Calculated properties

DFT-r2SCAN predicts that Li₂MgZnN₂ (space group I4̄2d) has a volume of the unit cell of 236.6 Å³ and a number of formula units Z of 4.
SevenNet-0 (machine-learned potential) predicts that Ca₄As₂BrI (space group R3̄m) has a unit-cell volume (hexagonal axes, 24 atoms) of 727.6 Å³ and a volume per atom of 30.32 Å³.
DFT-HSE06 gives MgGaON (space group Pca21) a unit cell volume of 187.5 Å³ and a number of atoms in the cell of 16.
PET-OMat-S (machine-learned potential) predicts that La4RuZn (space group Cmmm) has a unit cell volume of 427.9 Å³, a number of formula units Z of 2 and a volume per atom of 35.66 Å³.
DFT-HSE06 gives CdZn₂SeTe₂ (space group P2) a cell volume (6 atoms) of 155.7 Å³.
DFT-r2SCAN predicts that GdIrSi3 (space group I4mm) has a unit cell volume of 172.1 Å³ and a number of formula units Z of 2.
optB88-vdW gives Pd3InCu2 (space group P-3m1) a unit-cell volume of 94.60 Å³, a number of atoms in the cell of 6 and a volume per atom of 15.77 Å³.
GFN1-xTB (tight binding) predicts that hexagonal-diamond Ge (space group P63/mmc) has a volume of the conventional unit cell (4 atoms) of 97.37 Å³.
HSE06+D3 gives CsCuZrS₃ (space group Cmcm) a cell volume (24 atoms) of 542.2 Å³.
vdW-DF3-opt1 predicts that Mo₂O₃ (space group R3̄c) has a unit cell volume (hexagonal axes, 30 atoms) of 312.0 Å³ and a volume per atom of 10.40 Å³.
MEAM (force field) gives bcc Fe (space group Im-3m) a cell volume (2 atoms) of 23.48 Å³.
DFT-r2SCAN predicts that Ir₆Zn (space group I4/mmm) has a cell volume V (Z = 2) of 197.7 Å³ and a volume per atom of 14.12 Å³.